DFT results

At the r²SCAN+rVV10 level, triclinic C₉H₈N₄O₂S (P1̄, #2) shows an electron effective mass me* at 6° to [110] of 3.8 mₑ and an electron effective mass me* at 12° to [11̄0] of 6.7 mₑ. At the r²SCAN+U level, tetragonal NaCeTiO₄ (P4/nmm, #129) shows a mn* parallel to the (001) plane of 0.67 mₑ. At the r²SCAN+rVV10 level, orthorhombic CdH₂SBr₂ (Cmc2₁, #36) shows a me* along c of 0.34 mₑ, an electron effective mass along [010] of 0.38 mₑ and an electron effective mass along the a axis of 0.43 mₑ. According to r²SCAN+U, CsTiP2O7 (P21/c) has an electron effective mass me* at 4° from the (001) normal of 5.5 mₑ, an electron effective mass along [010] of 11 mₑ and a me* at 4° from a of 22 mₑ. At the r²SCAN level, monoclinic NaBi(CO₃)₂ (C2/c, #15) shows an electron effective mass me* at 24° from the (001) normal of 1.6 mₑ, an electron effective mass along [010] of 2.9 mₑ and an electron effective mass me* at 5° to [101̄] of 7.8 mₑ. At the r²SCAN level, triclinic Na₂Ba(SeO₃)₂ (P1̄, #2) shows a me* at 4° from a of 1.0 mₑ, an effective electron mass at 3° to the b* axis of 1.5 mₑ and an electron effective mass me* at 4° from the (001) normal of 3.5 mₑ. According to r²SCAN, quartz-type AlAsO₄ has a mn* parallel to the (001) plane of 0.52 mₑ and a me* along c of 0.49 mₑ. According to r²SCAN+rVV10, orthorhombic HgCd₂S₃ (Cmc2₁, #36) has a me* along c of 0.12 mₑ, an electron effective mass along [010] of 0.13 mₑ and an electron effective mass along the a axis of 0.13 mₑ. According to r²SCAN+rVV10, orthorhombic RbLiThS₃ (Cmcm, #63) has an electron effective mass along the a axis of 0.72 mₑ, a me* along c of 1.0 mₑ and an electron effective mass along [010] of 1.7 mₑ. According to r²SCAN+rVV10, trigonal Ba₆N₃HBr₂ (P3̄m1, #164) has a mn* parallel to the (001) plane of 0.63 mₑ and a me* along c of 0.85 mₑ. According to r²SCAN+rVV10, Cs3Sm2BiTe6 (C2/m) has an electron effective mass me* at 7° from the (001) normal of 0.57 mₑ, an electron effective mass along [010] of 0.80 mₑ and a me* at 7° from a of 0.86 mₑ. At the r²SCAN+rVV10 level, monoclinic Rb₂NaPaTe₄ (P2/m, #10) shows an electron effective mass along [010] of 3.1 mₑ. At the r²SCAN+rVV10 level, monoclinic Ac(OH)Br₂ (P2₁/m, #11) shows a me* at 22° from a of 0.57 mₑ, an electron effective mass along [010] of 0.68 mₑ and an electron effective mass along [101] of 0.70 mₑ. At the r²SCAN level, γ-CaP₂O₆ shows a me* at 14° from a of 0.57 mₑ and a conduction-band effective mass normal to that direction of 0.56 mₑ. At the r²SCAN+rVV10 level, monoclinic C₇H₆Cl₂N₂O (P2₁/c, #14) shows an electron effective mass me* at 12° to [101] of 3.3 mₑ, an electron effective mass along [010] of 4.2 mₑ and an electron effective mass along [101̄] of 5.5 mₑ. At the r²SCAN level, monoclinic BaAlPaO₅ (C2/c, #15) shows an electron m* at 6° relative to the c axis of 18 mₑ and an effective mass of conduction electrons along a direction inclined 6° to the reciprocal lattice vector a* of 32 mₑ. At the r²SCAN level, tetragonal FrAcF₄ (P4/mmm, #123) shows a mn* parallel to the (001) plane of 0.42 mₑ and a me* along c of 0.68 mₑ. At the r²SCAN level, monoclinic CsAuF₃ (C2/m, #12) shows a me* along c of 0.52 mₑ and an electron effective mass along [010] of 1.1 mₑ. According to r²SCAN, Li4NpO5 (I4/m) has a mn* parallel to the (001) plane of 20 mₑ and a me* along c of 2.1 mₑ. According to r²SCAN, scheelite-type EuVO₄ has a mn* parallel to the (001) plane of 14 mₑ and a me* along c of 16 mₑ. At the r²SCAN+U level, potassium red bronze (KMo₃O₉) shows an electron effective mass along [010] of 0.40 mₑ. According to r²SCAN+rVV10, monoclinic C₈H₁₄O₁₂Sr₂ (P2₁/c, #14) has an effective mass of conduction electrons along a direction inclined 7° to the reciprocal lattice vector a* of 3.1 mₑ, an electron effective mass along [010] of 4.7 mₑ and an electron m* at 7° relative to the c axis of 16 mₑ. At the r²SCAN+rVV10 level, monoclinic CsGaUS₄ (P2₁/m, #11) shows an electron effective mass along [010] of 2.1 mₑ, an effective mass of conduction electrons along a direction inclined 15° to the reciprocal lattice vector a* of 15 mₑ and an electron m* at 15° relative to the c axis of 45 mₑ. At the r²SCAN+U+rVV10 level, KPbCoBr5 (C2/c) shows an electron effective mass along [010] of 7.5 mₑ and a me* at 5° from a of 12 mₑ. At the r²SCAN level, EuScO3 (Pnma) shows an electron effective mass along [010] of 8.2 mₑ, a me* along c of 11 mₑ and an electron effective mass along the a axis of 31 mₑ. According to r²SCAN, tetragonal Sr₂Mn₂OSe₂F₂ (I4/mmm, #139) has a mn* parallel to the (001) plane of 0.85 mₑ. At the r²SCAN+U+rVV10 level, Cs2CuMnBr6 (P4/nmm) shows a mn* parallel to the (001) plane of 0.57 mₑ and a me* along c of 27 mₑ. According to r²SCAN, rhombohedral Sc₃O₃Se (R3̄, #148) has a mn* parallel to the (001) plane of 0.66 mₑ and a me* along c of 1.1 mₑ. At the r²SCAN+rVV10 level, triclinic C₁₆H₁₃FO₂S (P1̄, #2) shows a me* at 8° from a of 5.8 mₑ, an electron effective mass me* at 11° to [11̄1̄] of 36 mₑ and an effective electron mass at 22° to the b* axis of 40 mₑ. At the r²SCAN+rVV10 level, monoclinic KTlSiSeS₂ (C2/m, #12) shows an electron effective mass along [010] of 0.73 mₑ, an electron m* at 15° relative to the c axis of 0.94 mₑ and an effective mass of conduction electrons along a direction inclined 15° to the reciprocal lattice vector a* of 3.4 mₑ. According to r²SCAN, monoclinic Li₂YInS₄ (P2/m, #10) has an electron m* at 5° relative to the c axis of 0.29 mₑ, an electron effective mass along [010] of 0.49 mₑ and an effective mass of conduction electrons along a direction inclined 5° to the reciprocal lattice vector a* of 1.7 mₑ. According to r²SCAN, wurtzite GaP (P6₃mc, #186) has a mn* parallel to the (001) plane of 0.27 mₑ and a me* along c of 0.38 mₑ. In experiments on GaP (F-43m), the electron mass is 0.35 m_e (298 K). In experiments on GaP (zincblende, F-43m), the electron mass is 0.35 m_e (X minimum).